First-principles data

DFT-r2SCAN run on Sr₂LaBiO₆ (R3̄) finished: electron density-of-states effective mass = 1.5 m_e, effective conduction band density of states (300 K) = 4.6e+19 cm^-3, ΔE to next CB = 3.11 eV, hole mass = 3.2 m_e, density-of-states mass md* for holes = 6.7 m_e, valence-band effective DOS at room temperature = 4.4e+20 cm^-3
r2SCAN+rVV10 run on Tl₂CaNpS₄ (P2/m) finished: electron density-of-states effective mass = 3.7 m_e, effective conduction band density of states (300 K) = 1.8e+20 cm^-3, spacing of the two lowest conduction bands in the spin channel of the CBM = 0.00 eV, hole mass = 0.60 m_e, density-of-states mass md* for holes = 0.64 m_e, valence-band effective DOS at room temperature = 1.3e+19 cm^-3
DFT-r2SCAN run on La2PdO2 (I4/mmm) finished: electron density-of-states effective mass = 2.8 m_e, effective conduction band density of states (300 K) = 1.2e+20 cm^-3, ΔE to next CB = 0.00 eV, hole mass = 0.23 m_e, density-of-states mass md* for holes = 0.97 m_e, valence-band effective DOS at room temperature = 2.4e+19 cm^-3
r2SCAN+U run on BiFe₂ScO₆ (R3) finished: electron density-of-states effective mass = 29 m_e, effective conduction band density of states (300 K) = 3.9e+21 cm^-3, spacing of the two lowest conduction bands in the spin channel of the CBM = 0.04 eV, spin splitting between the conduction band edges = 0.09 eV, hole mass = 2.5 m_e, density-of-states mass md* for holes = 2.3 m_e
DFT-r2SCAN run on K4Ac3PuO8 (R-3m) finished: electron density-of-states effective mass = 2.4 m_e, effective conduction band density of states (300 K) = 9.4e+19 cm^-3, spacing of the two lowest conduction bands in the spin channel of the CBM = 0.15 eV, spin splitting between the conduction band edges = 0.10 eV, density-of-states mass md* for holes = 11 m_e, valence-band effective DOS at room temperature = 9.2e+20 cm^-3
r2SCAN+rVV10 run on Ba₆Te₃Se₂S (C2/m) finished: electron density-of-states effective mass = 0.99 m_e, effective conduction band density of states (300 K) = 2.5e+19 cm^-3, ΔE to next CB = 0.45 eV, hole mass = 0.79 m_e, density-of-states mass md* for holes = 1.3 m_e, valence-band effective DOS at room temperature = 3.8e+19 cm^-3
DFT-r2SCAN run on SrSc2O4 (Pnma) finished: electron density-of-states effective mass = 0.99 m_e, effective conduction band density of states (300 K) = 2.5e+19 cm^-3, ΔE to next CB = 0.25 eV, hole mass = 2.4 m_e, density-of-states mass md* for holes = 3.8 m_e, valence-band effective DOS at room temperature = 1.8e+20 cm^-3
r2SCAN+U run on CoFe₃(PO₄)₄ (Pm) finished: electron density-of-states effective mass = 7.3 m_e, effective conduction band density of states (300 K) = 5e+20 cm^-3, spacing of the two lowest conduction bands in the spin channel of the CBM = 0.11 eV, spin splitting between the conduction band edges = 1.22 eV, hole mass = 6.6 m_e, density-of-states mass md* for holes = 5.6 m_e